First-principles data

TaRu$_{5}$Al$_{4}$ intermetallic (P4/mmm, No. 123) by WC => cell volume 138.4 Å³, number of atoms in the cell 10
AuBiOSe (Cmme) by LDA => cell volume 302.2 Å³, number of atoms in the cell 16
ordered Cs$_{0.5}$Rb$_{0.5}$MnBr$_{3}$ (P-6m2, No. 187) by HSE06 (remark: not the ground state) => cell volume (10 atoms) 338.0 Å³
tin platinum selenide (SnPtSe$_{4}$) (C2/m, No. 12) by optB88-vdW => cell volume 298.0 Å³, number of atoms in the cell 12, volume per atom 24.84 Å³
WIr intermetallic (Cmmm, No. 65) by r²SCAN => cell volume 120.4 Å³, number of atoms in the cell 8
potassium silver strontium chloride (KAgSrCl$_{4}$) (P2$_{1}$/m, No. 11) by r2SCAN+rVV10 => cell volume (Z = 2) 387.0 Å³
Ni$_{3}$Pd$_{3}$AgBi intermetallic (Amm2, No. 38) by r2SCAN+rVV10 => cell volume 232.1 Å³, number of formula units Z 2, volume per atom 14.50 Å³
Ag1 Au1 Ge2 Te6 Tl2 (C2/c, No. 15) by r²SCAN => cell volume (Z = 8) 3221 Å³
Ag2 Se3 Sn1 Te1 Zn1 (Cm, No. 8) by MACE-MPA-0+D3(BJ) (machine-learned potential) => cell volume (Z = 2) 436.0 Å³, volume per atom 27.25 Å³
ordered Cs$_{0.5}$K$_{1.5}$AuBi (Pm, No. 6) by AM05 => cell volume 303.0 Å³, number of atoms in the cell 8, volume per atom 37.88 Å³
B4 Pb1 Zn1 (Pmmm, No. 47) by r²SCAN => cell volume (6 atoms) 70.03 Å³, volume per atom 11.67 Å³
Br1 Cu2 I1 (I-42d, No. 122) by r²SCAN => cell volume 397.6 Å³, number of formula units Z 4